DFT results

crystal; symmetry; functional; refractive index in the long-wavelength limit; electronic contribution to the dielectric constant; n(589 nm); double refraction at long wavelengths; birefringence value (Δn) at λ = 589 nm; V-number
KCeHg2Br8; P-1; r2SCAN+rVV10 shifted to the HSE06 gap; 1.82; 3.30; 1.85; 0.153; 0.164; 33